Calculated properties

According to r²SCAN, B2Ni2Y [No. 15] has a stiffness coefficient c44 of 85.5 GPa, a stiffness coefficient c55 of 91.0 GPa, a stiffness coefficient c66 of 69.9 GPa, a stiffness coefficient c15 of 3.5 GPa, a stiffness coefficient c25 of -18.1 GPa and a stiffness coefficient c35 of 5.5 GPa.
At the r2SCAN+U level, NbO6Sr2V [No. 12] (remark: without LO-TO splitting) shows an ω_max(Γ) of 803 cm⁻¹.
At the r²SCAN level, BaCdPF [P4/nmm] shows an energy separation ΔE to the next valence band of 0.00 eV.
At the r²SCAN level, Cs2F6HgSi [No. 225] shows an energy separation ΔE to the next valence band of 2.29 eV.
At the r2SCAN+SOC level, CuPSiZr [No. 129] (remark: The undoped crystal's own electrons and holes change the coefficient by 10 μV/K or more up to 10²¹ per cm³ at 300 K, up to 10²¹ at 600 K and up to 10²¹ at 900 K, and the second set's often at heavier doping and lower temperature too. Those values, of which some even have their sign reversed, hang on the overlap, and on giving electrons and holes the same relaxation time. r2SCAN can close a real gap. HSE06 gives these bands no gap) shows an undoped Seebeck coefficient at 300 K of -7 μV/K, an undoped Seebeck coefficient at 600 K of -14 μV/K and an undoped Seebeck coefficient at 900 K of -16 μV/K.
At the r²SCAN level, DyLi3Pd8Sn4 [No. 221] shows a density of 9.43 g/cm3, an energy above the convex hull of competing phases of 41 meV atom⁻¹ and a total DOS at the Fermi energy of 0.41 per eV per atom.
According to r²SCAN, HfO4Sn [No. 88] (remark: elastically unstable) has a stiffness coefficient c16 of 52.1 GPa.
According to HSE06, a (110) film of Ir2CoZn (about 8 Å thick, with Ni for the outermost Co) has a DOS near E_F (about ±0.2 eV) of 0.354 states/eV per atom, a spin polarization P close to the Fermi level of 18.94 % and a largest atomic spin magnetic moment of 1.961 μB.